Measured properties

Experiments find that Pr0.5Ce0.5Pt4Ge12 (polycrystal, filled skutterudite, normal state) has a Sommerfeld coefficient of 120 mJ/(mol K²).